{"formula": "La5Se5S2", "sg": "C2/m, no. 12", "xc": "r2SCAN+rVV10", "ε′(633 nm)": 6.6, "imaginary dielectric function ε2(633 nm)": 0.71}
{"formula": "BaSb2", "sg": "P21/m", "xc": "r2SCAN+rVV10", "density [g/cm^3]": 5.96, "decomposition energy (negative if stable) [meV atom⁻¹]": -8, "cohesive energy (E_coh) [eV per atom]": 3.49, "N(EF) [per eV per atom]": 0.08}
{"formula": "C8H8N2O", "sg": "P-1, no. 2", "xc": "HSE06", "computed direct band gap [eV]": 3.67, "bandgap calculated with spin–orbit coupling (SOC) [eV]": 3.44}
{"formula": "ordered Rb0.25Na0.75Li3SiO4", "sg": "I4/m, no. 87", "xc": "r2SCAN", "zz component of the Rb electric-field-gradient tensor in its principal axis system [×10²¹ V/m²]": -1.61, "ηQ(Rb)": 0.00, "unsigned quadrupole coupling constant (QCC) of Rb [MHz]": 5.20, "highest zero-field quadrupole resonance frequency of the Rb nuclei [MHz]": 2.60, "zz component of the Si electric-field-gradient tensor in its principal axis system [×10²¹ V/m²]": 1.19, "ηQ(Si)": 0.09}
{"formula": "Ti2OsPtSb2", "sg": "I-42d, no. 122", "xc": "r2SCAN + spin-orbit coupling", "valence-band spin splitting Δv [meV]": 0.00, "energy separation of the spin-split conduction bands [meV]": 0.00}
{"formula": "Y2Pt9Ge", "sg": "P4/mmm", "xc": "r2SCAN", "Fermi-level density of states g(EF) in the presence of SOC [per eV per atom]": 0.58}
{"formula": "Sc5C2Br9", "sg": "P-1, no. 2", "xc": "HSE06", "computed direct band gap [eV]": 2.07}
{"formula": "LuAl3C3", "sg": "P6_3/mmc, no. 194", "xc": "r2SCAN + spin-orbit coupling", "remark": "The undoped crystal's own electrons and holes change the coefficient by 10 μV/K or more up to 10¹⁹ per cm³ at 600 K and up to 10²⁰ at 900 K, and the second set's often at heavier doping and lower temperature too. Those values, of which some even have their sign reversed, hang on the gap, and on giving electrons and holes the same relaxation time. r2SCAN usually makes a gap too narrow. HSE06 gives these bands a gap of 0.70 eV", "intrinsic a-axis conductivity per unit relaxation time (σa/τ) at T = 300 K [×10¹⁸ per Ω m s]": 0.0092, "intrinsic a-axis conductivity per unit relaxation time (σa/τ) at T = 600 K [×10¹⁸ per Ω m s]": 0.37, "intrinsic a-axis conductivity per unit relaxation time (σa/τ) at T = 900 K [×10¹⁸ per Ω m s]": 1.8, "σc/τ (undoped, 300 K) [×10¹⁸ per Ω m s]": 0.015, "σc/τ (undoped, 600 K) [×10¹⁸ per Ω m s]": 0.55, "σc/τ (undoped, 900 K) [×10¹⁸ per Ω m s]": 2.1}
{"formula": "α-arsenic tritelluride", "case": "interstitial H atom (H_i), in the growth that favours it most", "xc": "r2SCAN+rVV10 with HSE06 band edges", "defect formation energy at the valence band maximum (q = -1) [eV]": 2.15}
{"formula": "Ba4LaO5(130)", "sg": "I4, no. 79", "case": "O-terminated, with Ba4LaO3 beneath", "xc": "r2SCAN", "surface energy [J/m^2]": 0.4}
{"formula": "TeO", "sg": "P21", "xc": "r2SCAN+rVV10", "cell volume per atom [Å³/atom]": 21}
{"formula": "potassium hexafluorogermanate", "sg": "P-3m1, no. 164", "case": "free carriers (electrons)", "xc": "HSE06 + spin-orbit coupling", "Seebeck coefficient (1e+18 cm⁻³ doping, 900 K) [μV/K]": -576, "Seebeck coefficient (1e+19 cm⁻³ doping, 900 K) [μV/K]": -378, "Seebeck coefficient (1e+20 cm⁻³ doping, 900 K) [μV/K]": -190}
{"formula": "RbHgSbCl6", "sg": "P312, no. 149", "xc": "r2SCAN+rVV10", "VB1–VB2 splitting [eV]": 0.73}
{"formula": "MgZnCd5Te7", "sg": "Cm", "case": "at 1 GPa", "xc": "HSE06", "computed energy band gap [eV]": 1.9}
{"formula": "lanthanum oxyorthosilicate", "sg": "C2/c, no. 15", "case": "Al-for-Si substitution (Al_Si)", "xc": "r2SCAN with HSE06 band edges", "ZPL of the conduction-band-to-defect transition (initial charge state 0) [eV]": 4.99, "lattice reorganization energy λ (e⁻ capture, initial q = 0) [eV]": 1.27, "average phonon energy ⟨ħω⟩ for electron trapping at a defect of charge 0 [meV]": 53, "lower bound on the Huang–Rhys factor S for electron capture in charge state 0": 23.9, "classical barrier for electron capture by multiphonon emission at a center of charge 0 [eV]": 2.72, "Eem (radiative e⁻ capture, initial charge 0) [eV]": 3.72}
{"formula": "Fr2LiTlBr6", "sg": "Fm-3m, no. 225", "xc": "r2SCAN+rVV10", "E above hull [meV atom⁻¹]": 3, "density [g/cm^3]": 5.70, "formation energy per atom including spin-orbit coupling [eV per atom]": -1.423}
{"formula": "Ti2Ge", "sg": "P-62m, no. 189", "xc": "r2SCAN-L", "remark": "doubtful: it includes the strain energy of another functional's geometry", "formation energy from the elements [eV per atom]": -0.6}
{"formula": "CrZr3S8", "sg": "R-3m", "xc": "r2SCAN+rVV10", "nearest-neighbour bond length d(Cr–S) [Å]": 2.43, "nearest-neighbour bond length d(Zr–S) [Å]": 2.55}
{"formula": "Sc3Zr4Al", "sg": "Immm, no. 71", "xc": "r2SCAN", "total magnetic moment per atom [μ_B/atom]": 0.0}
{"formula": "KCu4As2(10-11)", "sg": "R-3m, no. 166", "case": "terminated by half a plane of K, with Cu beneath", "xc": "r2SCAN", "surface energy [J/m^2]": 0.8}
{"formula": "MnOF", "sg": "P-421m", "xc": "r2SCAN+U", "density [g/cm^3]": 4.56}
{"formula": "RaYCuCoO5", "sg": "P4/nmm, no. 129", "xc": "r2SCAN+U", "nearest-neighbour bond length d(Co–O) [Å]": 1.78, "nearest-neighbour bond length d(Cu–O) [Å]": 1.97, "nearest-neighbour bond length d(Y–O) [Å]": 2.40, "nearest-neighbour bond length d(Ra–O) [Å]": 2.77}
{"formula": "MgIn2Se2Te2", "sg": "P1, no. 1", "xc": "DD-RSH-CAM", "computed energy band gap [eV]": 2.2}
{"formula": "A-site-ordered perovskite NdCu3Ru4O12", "xc": "r2SCAN", "remark": "4f levels left out", "M_tot (excl. 4f) [μB per formula unit]": 4, "magnetization excluding 4f moments [T]": 0.23, "spin polarization P at EF (%, excl. 4f moments)": -100}